tetragonal Nb3Pt3Au2 in P42/n, no. 86, (1 0 2) facet
functional: DFT-r2SCAN
surface formation energy: 1.74 J m-2

orthorhombic La3Cu2Zn9 in Immm, no. 71
functional: DFT-r2SCAN
volume-normalised absorption cross-section of a small spherical particle in water over 400–700 nm: 18 μm²/μm³
volume-normalised absorption cross-section of a small spherical particle in water over 700–1350 nm: 4.2 μm²/μm³

μ-phase Ta6Ni7, (10-11) facet, thickness t = 4.1 Å
functional: DFT-r2SCAN
average nearest-neighbor distance ⟨dNN⟩: 2.446 Å
film thickness t from the outermost nuclear positions: 3.272 Å
shortest interatomic contact: 2.379 Å

rhombohedral CsClF6 in R-3, no. 148, (11-20) facet, thickness t = 7.9 Å
functional: DFT (LDA)
surface electron affinity (EA): 5.29 eV

hexagonal hafnium diboride (11-20)/hexagonal aluminum nitride (11-20), coincidence cell 3
functional: r2SCAN+rVV10
remark: this method failed a lab check: work of separation
work of separation: 2.36 J m-2

mixed-valence perovskite CsAuI3
functional: r2SCAN+rVV10
G: 7.2 GPa
Young's modulus E: 18.9 GPa
Poisson's ratio ν: 0.31
density: 5.83 g/cm3
bulk modulus (K): 16.5 GPa
universal anisotropy index A^U: 1.7

rhombohedral In4GaSb3As2 in R3m, no. 160
functional: optB86b-vdW
density of states within about 0.2 eV of the Fermi energy: 0.043 states/eV per atom

orthorhombic Ba2Ru3O9(OH) in P212121, no. 19
functional: DFT-r2SCAN
valence band effective density of states Nv at room temperature: 7.8e+20 cm⁻³
spacing between the uppermost valence band and the next one of like spin: 0.00 eV
energy separation between the spin-up and spin-down valence-band maxima: 0.14 eV

tetragonal SrZnIn6 in P4/mmm, no. 123
functional: DFT-r2SCAN
Vzz(Sr): 0.62 ×10²¹ V/m²
EFG asymmetry parameter η at the Sr site: 0.00
absolute value of the nuclear quadrupole coupling constant of strontium: 4.59 MHz
highest-frequency Sr NQR line: 0.765 MHz
Vzz(Zn): -0.19 ×10²¹ V/m²
EFG asymmetry parameter η at the Zn site: 0.00

monoclinic Sr2VN3 in C2/c, no. 15, missing vanadium atom (Va_{V})
functional: r2SCAN with HSE06 band edges
remark: further charges may be stable
(3+/+) thermodynamic transition level above the valence band edge: 0.78 eV
(3+/+) thermodynamic transition level below the conduction band edge: 1.75 eV
(+/0) thermodynamic transition level above the valence band edge: 1.71 eV
(+/0) thermodynamic transition level below the conduction band edge: 0.82 eV

triclinic NH4TlCl3 in P1, no. 1
functional: r2SCAN+rVV10
occupation n_6s per Tl atom: 1.5
band center ε_6s − E_VBM of occupied Tl states: -3.79 eV
occupation n_6p per Tl atom: 0.7
band center ε_6p − E_VBM of occupied Tl states: -2.31 eV
occupation n_2p per N atom: 4.2
band center ε_2p − E_VBM of occupied N states: -7.76 eV

lithium tantalate (10−10) (lithium niobate structure)/nickel(001) interface
functional: r2SCAN+rVV10
remark: this method failed a lab check: a work of adhesion's change between two substrates
work of separation: 1.50 J m-2
work of adhesion (lesser of the work of separation and twice the metal surface energy): 1.50 J m-2
contact angle θ: 119 degrees

Rh2NiGa3 in P4/mmm, (101) surface, 11.3 Å film
functional: DFT-r2SCAN
density of states within about 0.2 eV of the Fermi energy: 0.582 states/eV per atom

Cu2ZnSiS4 in Pmn21, +2.25% uniaxial strain along [001], other dimensions held
functional: DFT-r2SCAN
average nearest-neighbor distance ⟨dNN⟩: 2.214 Å
minimum first-shell distance around Zn: 2.336 Å
longest center-to-vertex distance in the Zn coordination polyhedron: 2.379 Å

orthorhombic V4MoRu3 in Pmmm, no. 47
functional: DFT-r2SCAN
color coordinate L*: 83
a* value: 1
b* (CIELAB color): -1
CIE 1976 a,b chroma: 2

tetragonal CuHg2AlS4 in I-4, no. 82, missing mercury atom (VHg), on the 2c site with fractional coordinates (0, 0.5, 0.25)
functional: r2SCAN with HSE06 band edges
number of unpaired electrons in the 0 charge state: 0.00
number of unpaired electrons in the -1 charge state: 1
number of unpaired electrons in the -2 charge state: 0.00

cubic Ba2LuPO6 in Fm-3m, no. 225
functional: DFT-r2SCAN
wavenumber of the lowest-lying optical phonon at the Brillouin zone centre (negative if imaginary): 140.3 cm^-1

Bi2InTaO7 in Imma
functional: DFT-r2SCAN
net magnetic moment μ: 0.00 μB per atom

trigonal Mg4Zn4S5Te3 in P3m1, no. 156, sulfur-site phosphorus (PS) (site 3 of 5), sublattice concentration 1/15
functional: DFT-r2SCAN
substitution energy E_sub: 2.12 eV

rhombohedral Ti3V3Sb2 in R32, no. 155
functional: DFT-r2SCAN
formation energy from the elements: -0.33 eV per atom

orthorhombic LaAsS in Pnma, no. 62
functional: r2SCAN+SOC
remark: The undoped crystal's own electrons and holes change the coefficient by 10 μV/K or more up to 10¹⁸ per cm³ at 300 K, up to 10¹⁹ at 600 K and up to 10²⁰ at 900 K, and the second set's often at heavier doping and lower temperature too. Those values, of which some even have their sign reversed, hang on the gap, and on giving electrons and holes the same relaxation time. r2SCAN usually makes a gap too narrow. HSE06 gives these bands a gap of 0.10 eV
undoped electrical conductivity over relaxation time at room temperature: 1.2 ×10¹⁸ per Ω m s
undoped electrical conductivity over relaxation time at 600 K: 5.2 ×10¹⁸ per Ω m s
undoped electrical conductivity over relaxation time at 900 K: 9.9 ×10¹⁸ per Ω m s

tetragonal CaPt2Zn2 in I4/mmm, no. 139
functional: DFT-r2SCAN
volume-normalised absorption cross-section of a small spherical particle in water over 400–700 nm: 23 μm²/μm³
volume-normalised absorption cross-section of a small spherical particle in water over 700–1350 nm: 5.0 μm²/μm³

triclinic Ca2MgFe(CO3)4 in P-1, no. 2, for T = 600 K
functional: r2SCAN+U
phonon frequency at which cumulative κ_lat reaches 50% of the total: 76 cm^-1
phonon frequency at which cumulative κ_lat reaches 90% of the total: 222 cm^-1

orthorhombic ZrTa3Al2 in Fmm2, no. 42
functional: WC
remark: doubtful: it includes the strain energy of another functional's geometry
formation energy from the elements: -0.17 eV per atom